Within r²SCAN, Mn in dilute solid solution in hexagonal Ta2N (#162) (remark: it replaces Ta; with a chemical potential of -0.39 eV for the replaced atom) is found to have a dissolution energy from the elemental solute of 0.90 eV. Mn in dilute solid solution in η2-CuAl was studied in r²SCAN (remark: it replaces Cu; with a chemical potential of -0.32 eV for the replaced atom), where its dissolution energy from the elemental solute equals 0.06 eV. A dilute Mn solute in Ce2PtIn8 (P4/mmm) was studied in r²SCAN (remark: it replaces Pt; with a chemical potential of -2.02 eV for the replaced atom), where its dissolution energy from the elemental solute equals -0.23 eV. Within r²SCAN, the dilute Zr_Mo defect in Mo2N (#141) (remark: with a chemical potential of 0.0 eV for the replaced atom) is found to have a dissolution energy from the elemental solute of -1.85 eV. Within r²SCAN, the dilute B_Si defect in Hf3Si2 (#127) (remark: with a chemical potential of -1.33 eV for the replaced atom) is found to have a dissolution energy from the elemental solute of -0.05 eV. Within r²SCAN, Mn in dilute solid solution in Nb3B4 (#71) (remark: it replaces Nb; with a chemical potential of -1.2 eV for the replaced atom) is found to have a dissolution energy from the elemental solute of 0.15 eV. Within r²SCAN, a dilute Co solute in RuO2 (P42/mnm) (remark: it replaces Ru; with a chemical potential of -1.38 eV for the replaced atom) is found to have a dissolution energy from the elemental solute of -1.23 eV. Within r²SCAN, a dilute Ru solute in Mn7Pd9 (I4/mmm) (remark: it replaces Pd; with a chemical potential of -0.35 eV for the replaced atom) is found to have a dissolution energy from the elemental solute of 1.03 eV.